Calculated properties

When the point defect Va_Te in Mg2Cd2TeSe3 (space group C2) is calculated with r²SCAN+rVV10 with HSE06 band edges (remark: further charges may be stable), the E_ZPL (hole capture, initial charge +1) is 1.52 eV, the Franck-Condon shift dFC for capture of a hole by a center of charge +1 is 1.16 eV, the average phonon energy for hole capture in charge state +1 is 11 meV, the lower bound on the Huang–Rhys factor S for hole capture in charge state +1 is 102.9 and the classical energy barrier for hole capture by multiphonon emission at charge +1 is 0.03 eV.
When Y8C3NS4 (space group R-3m) is calculated with r2SCAN meta-GGA, the wavelength of the reflectance dip is 390 nm and the reflectivity at the dip is 22 %.
We ran r2SCAN meta-GGA on CaLaSn (space group P4/nmm) and found that its magnitude of the spin contribution to the lanthanum magnetic moment in the presence of SOC is 0.26 μB and its total spin mag. moment incl. SO coupling is 1.02 μB per formula unit.
We ran r2SCAN meta-GGA on NiRh7 (space group Fm-3m) and found that its stiffness matrix element C11 is 409 GPa, its stiffness matrix element C12 is 196 GPa and its stiffness matrix element C44 is 185 GPa.
We ran r²SCAN+rVV10 with HSE06 band edges on cubic BP(100) with a cubic GaN(100) overlayer, fit 2 and found that its valence-band offset (GaN minus BP) is -1.93 eV.
When the (110) surface plane of Sc2CrF8 (space group C2/m) (10.2 Å film) is calculated with r²SCAN+rVV10, the maximum local spin moment is 3.257 μB.
When Ag5In (space group Cmmm) is calculated with r2SCAN meta-GGA, the per-atom electron population of the occupied Ag(4d) states is 9.8, the DOS-weighted average of E − EF over occupied Ag 4d states is -4.95 eV, the per-atom electron population of the occupied In(5s) states is 1.4, the DOS-weighted average of E − EF over occupied In 5s states is -5.85 eV, the per-atom electron population of the occupied In(5p) states is 2.6 and the DOS-weighted average of E − EF over occupied In 5p states is -3.37 eV.
We ran r2SCAN meta-GGA on Ba3Sc4O9 (space group R-3) and found that its specific heat capacity at room temperature is 0.455 kJ/(kg K).